compound  symmetry  system  functional  remark  calculated electronic band gap [eV]  lab value
Na2UMoO6  P21/c, #14  -  HSE  -  0.71  -
Na4GaAl2Si3O12Cl  Cc  -  HSE  -  6.34  -
TbBiO3  R3c, #161  -  HSE  4f levels left out  4.44  -
Cs2HgTe  Fm-3m, #225  -  HSE  -  2.44  -
strontium metatantalate  C2/m, #12  -  GW (G0W0@r²SCAN)  -  6.71  SrTa2O6 (phase not stated): band gap 4.4 eV (powder)
Cs2GaCrF6  Fm-3m, #225  -  HSE  -  5.07  -
RbLi2Br3  Immm, #71  -  HSE  -  5.51  -
RbScF4  Cmcm  -  HSE  -  8.54  -
Th2Pd  I4/mcm, #140  -  r²SCAN  -  0.00  band gap 0 eV (C16, a metal, no gap)
Mg2NiAl3  P63/mmc, #194  -  r²SCAN  -  0.00  -
In3Al2N3P2  R3m, #160  on the lattice of Ga3Al2N3P2  HSE  -  0.00  -
Hf6Ga2Al  P-62m, #189  -  r²SCAN  -  0.00  -
KTlH2Br4  I422, #97  on the lattice of KTlH2Cl4  HSE  -  4.20  -
HgTe2  P3221, #154  -  HSE  -  1.39  -
Li2SrPH  Cmcm  -  evGW0@r²SCAN  -  2.72  -
Au6Al  R-3, #148  at 20 GPa  r²SCAN+D3(BJ)  -  0.00  -
Zr2RhIrBi2  Pm, #6  -  HSE  -  1.27  -
PbGaO(BO3)  Pnma, #62  -  r²SCANh  -  4.40  -
diyttrium carbide electride  R-3m, #166  -  r²SCAN0  -  0.59  band gap 0 eV (metallic, no gap)
KSrSb  P4/nmm  -  HSE  -  1.87  -
RuNi4Al5  P4/mmm  -  r²SCAN  -  0.00  -
CaAl2Te4  P4/nbm  -  TASK  -  2.64  -
Cs2P2S6  Immm, #71  -  HSE  -  2.98  -
KHfCl14  P1  -  r²SCAN+rVV10  -  0.52  -
BaTeSe2  C222, #21  -  HSE  -  0.00  -
PoAlGaS4  I-4, #82  -  DD-RSH-CAM  -  2.84  -
CsNdCdTe3  Cmcm, #63  -  HSE  4f levels left out  2.14  -
Al3PSb2  Imm2, #44  +4.5% biaxial strain in the (001) plane  DD-r²SCANH  -  1.34  -
TiOs2Ge  Fm-3m, #225  -  HISS  doubtful  0.98  -
Sc2FeRu  P4/mmm  -  r²SCAN  -  0.00  -
Sr3In2Ge  Cmcm, #63  -  r²SCAN  -  0.00  -
AlGaSnI6  R3, #146  +1% uniaxial strain along [1-100], other dimensions held  vdW-DF-cx  -  2.10  -